Q: What does DFT (r2SCAN) give for Cd2Ta2O7 in Fd-3m?
A: The conventional cell volume (Z = 8) is 1122 Å³ and the volume per atom is 12.75 Å³.